At the r2SCAN level, tetragonal Zn2InGa9 (space group I41/amd) shows a Zn 3d partial density of states at the Fermi level per eV per Zn atom of 0.012, an In 5s partial density of states at the Fermi level per eV per In atom of 0.16, an In 5p partial density of states at the Fermi level per eV per In atom of 0.26, a Ga 4s partial density of states at the Fermi level per eV per Ga atom of 0.10 and a Ga 4p partial density of states at the Fermi level per eV per Ga atom of 0.24.